- Cd2WGeO6 (R3): LDA conventional cell volume (hexagonal axes, 30 atoms) 367.5 Å³
- Sr4P2ClI (R-3m): GGA-PBEsol unit cell volume (hexagonal axes) 748.4 Å³, number of atoms in the cell 24, volume per atom 31.19 Å³
- Ni5P (C2/m, no. 12): r²SCAN unit cell volume 251.8 Å³, number of formula units Z 4
- Hf2Ni3 (I4/mmm, no. 139): r²SCAN cell volume V 146.6 Å³, number of atoms in the cell 10, volume per atom 14.66 Å³
- pyrochlore Cd2Os2O7: HSE unit cell volume 1056 Å³, number of atoms in the cell 88, volume per atom 12.00 Å³
- AgZn (Fd-3m, no. 227): LDA conventional cell volume 236.1 Å³, number of atoms in the cell 16
- rock-salt NbC (Fm-3m): r²SCAN cell volume (Z = 4) 89.73 Å³
- CoSn4 (Ccce): GGA-PBEsol cell volume 432.6 Å³, number of atoms in the cell 20
- AgF3 (P6322): WC cell volume V (8 atoms) 110.0 Å³
- Pb2YNbO6 (Fm-3m, no. 225): LDA unit cell volume 563.8 Å³, number of formula units Z 4, volume per atom 14.10 Å³
- Li3N (P6/mmm): HSE unit cell volume (Z = 1) 42.96 Å³
- Hg7Se2Te5 (R3m, no. 160): r²SCAN unit-cell volume (hexagonal axes, 42 atoms) 1423 Å³
- LiBa2BrO6 (Fm-3m, no. 225): r²SCAN unit cell volume 524.8 Å³, number of atoms in the cell 40
- AgBiTa2O7 (P4/mmm, no. 123): GGA-PBEsol unit cell volume 158.8 Å³, number of formula units Z 1
- CsK2(O2)3 (P6/mmm, no. 191): r²SCAN cell volume V 171.6 Å³, number of atoms in the cell 9, volume per atom 19.07 Å³
- Hf2Au (P63/mmc, no. 194): r²SCAN volume of the unit cell 125.6 Å³, number of atoms in the cell 6
- YRe4P2 (P42/mnm): r²SCAN cell volume (14 atoms) 216.4 Å³
- HfPd4Al3 (R-3m, no. 166): r²SCAN unit cell volume (hexagonal axes) 366.4 Å³, number of atoms in the cell 24, volume per atom 15.27 Å³
- antifluorite K2Te: r²SCAN unit cell volume (Z = 4) 547.8 Å³
- VZr2N3 (I4/mmm, no. 139): LDA (remark: not the ground state; doubtful) cell volume (12 atoms) 127.3 Å³
- LiPSe2 (Cc): GGA-PBE conventional cell volume (Z = 4) 352.0 Å³, volume per atom 22.00 Å³
- TlCu3O2 (P-3m1, no. 164): r²SCAN+rVV10 volume of the unit cell (Z = 1) 90.96 Å³
- In5Ga2BN8 (P3m1, no. 156): GFN1-xTB (tight binding) unit cell volume 235.0 Å³, number of formula units Z 1
- Ti4PtCu (P4/mmm, no. 123): r²SCAN unit-cell volume (6 atoms) 93.75 Å³
- Mg2SnPbS2Se2 (Cm, no. 8): GGA-PBEsol unit cell volume (Z = 2) 360.2 Å³
- Y5Pt2O12 (C2/m, no. 12): r²SCAN cell volume V 503.9 Å³, number of atoms in the cell 38
- BeNa2SnSe4 (I-42m, no. 121): PET-OMAD-S (machine-learned potential) unit cell volume 416.6 Å³, number of atoms in the cell 16
- Rb2MnI5Br (I4mm, no. 107): r²SCAN cell volume V (Z = 2) 704.4 Å³
- Ag3BrI2 (Imm2, no. 44): r²SCAN cell volume V 405.3 Å³, number of formula units Z 2, volume per atom 33.78 Å³
- Y2TiAl3 (R-3m): r²SCAN unit-cell volume (hexagonal axes, 18 atoms) 377.6 Å³, volume per atom 20.98 Å³
- Ti3Co2PdSi3 (Cm, no. 8): PET-OMat-S (machine-learned potential) volume of the conventional unit cell (18 atoms) 268.4 Å³
- Al3Sb2As (I-4m2, no. 119): GGA-PBE cell volume V 335.0 Å³, number of atoms in the cell 12